Simulation summary

Q: What does MS0 give for YScOS2 [P4/nmm, no. 129]?
A: The unit-cell volume (10 atoms) is 189.4 Å³.